Formula; Symmetry; System; Functional; Result
calcium cadmium phosphide CaCd₂P₂; P-3m1; -; DFT-r2SCAN; "mean Ca on-site force constant 60 N/m; mean Cd on-site force constant 79 N/m; mean P on-site force constant 113 N/m"
SrCaYBiO₆; P-1; at 300 K; DFT-r2SCAN; "phonon frequency below which 50% of the heat is carried for a grain size of 100 nm 61 cm^-1; phonon frequency below which 90% of the heat is carried for a grain size of 100 nm 250 cm^-1"
metallic silver (Ag); R-3m; -; DFT-r2SCAN; DOS(EF) 0.27 per eV per atom
vanadium manganese palladium phosphide VMn₂PdP₂; Pmc2₁; -; PBEsol+DMFT at 600 K with a fixed double counting, paramagnetic; "DMFT-calculated electronic gap of the paramagnet 0.0 eV; maximum DMFT instantaneous local moment √⟨m_z²⟩ 3.52 μB; local magnetic moment at long times in dynamical mean-field theory 3.32 μB"